Computed values

DFT (PBEsol) gives ilmenite (ferrous titanate) a cell volume (hexagonal axes) of 302.4 Å³, a number of formula units Z of 6 and a volume per atom of 10.08 Å³.

HSE06 hybrid DFT gives Sn2Ge3SSe4 [R3m, rhombohedral] a cell volume (hexagonal axes) of 739.4 Å³, a number of formula units Z of 3 and a volume per atom of 24.65 Å³.

SevenNet-0 (machine-learned potential) gives Ga3AlN4 [Cm, monoclinic] a cell volume (16 atoms) of 183.1 Å³.

DFT (PBEsol) gives ZrTiO2 [P321, trigonal] a cell volume of 137.0 Å³ and a number of formula units Z of 3.